DFT results

PET-OMat-S (machine-learned potential) gives Ti$_{3}$Co$_{5}$ (P4/mmm) a unit cell volume of 101.2 Å³ and a number of atoms in the cell of 8. r²SCAN gives SmScGe (I4/mmm) a conventional cell volume (12 atoms) of 305.5 Å³ and a volume per atom of 25.46 Å³. r²SCAN predicts that cubic perovskite caesium germanium iodide has a cell volume V (5 atoms) of 208.5 Å³. GGA-PBEsol gives Al$_{4}$PAs$_{3}$ (Amm2) a unit cell volume of 356.5 Å³, a number of formula units Z of 2 and a volume per atom of 22.28 Å³. rigid-ion Morse (force field) predicts that BaSrTi2O6 (Pmm2) (remark: doubtful) has a volume of the unit cell of 124.5 Å³ and a number of atoms in the cell of 10. MACE-MPA-0 (machine-learned potential) predicts that Pt$_{4}$CuAl$_{3}$ (P3m1) has a unit cell volume (8 atoms) of 118.9 Å³. PET-OMat-S (machine-learned potential) gives YAgTe2 (P-421m) a unit-cell volume (8 atoms) of 239.2 Å³. r²SCAN gives Hf$_{2}$Zn$_{3}$Al$_{3}$ (P4mm) a unit cell volume (Z = 1) of 130.1 Å³ and a volume per atom of 16.26 Å³. r²SCAN predicts that In$_{2}$AlNAs$_{2}$ (P3m1) has a volume of the conventional unit cell of 130.9 Å³ and a number of formula units Z of 1. PET-OMat-S (machine-learned potential) gives MgK2SiTeSe3 (Cm) a unit cell volume (Z = 2) of 474.6 Å³. PET-MAD-S 1.6 (machine-learned potential) predicts that Mg$_{6}$Pd$_{2}$Ga (P$\bar{3}$m1) has a volume of the unit cell of 161.7 Å³, a number of atoms in the cell of 9 and a volume per atom of 17.97 Å³. r²SCAN gives PdPtCuIn (I$\bar{4}$m2) a unit-cell volume of 122.6 Å³ and a number of atoms in the cell of 8. MACE-MPA-0 (machine-learned potential) predicts that TaNbSi (P3m1) has a conventional cell volume (Z = 1) of 51.70 Å³ and a volume per atom of 17.23 Å³. Stillinger-Weber (force field) gives ordered ZnS$_{0.6}$Se$_{0.4}$ (C2) a volume of the unit cell of 424.0 Å³ and a number of atoms in the cell of 20. r2SCAN+rVV10 gives ZrTaVO$_{7}$ (P2$_{1}$/m) a volume of the conventional unit cell of 293.6 Å³ and a number of formula units Z of 2. r²SCAN gives SrSc3As3 (P4/mmm) a unit cell volume of 1924 Å³, a number of atoms in the cell of 77 and a volume per atom of 24.99 Å³.